vdW-DF-cx run on Mg-Li compound Mg₇Li (P6̄m2) finished: volume of the conventional unit cell = 179.6 Å³, number of atoms in the cell = 8
AM05 run on Co-Ni-Ag-Al compound CoNiAgAl₃ (I4/mmm) finished: volume of the conventional unit cell = 310.7 Å³, number of atoms in the cell = 24